NiSi₂P₃ (space group Cmc2₁, orthorhombic); DFT-r2SCAN; unit cell volume (24 atoms) 411.4 Å³